Simulation summary

Sc$_{4}$Ga$_{5}$Al in P4/m, No. 83 by r²SCAN → interband part of Im ε(ω) at a photon energy of 0.5 eV 40, interband part of Im ε(ω) at a photon energy of 0.75 eV 37, interband part of Im ε(ω) at a photon energy of 1 eV 37, interband part of Im ε(ω) at a photon energy of 1.25 eV 30, interband part of Im ε(ω) at a photon energy of 1.5 eV 22, interband part of Im ε(ω) at a photon energy of 2 eV 22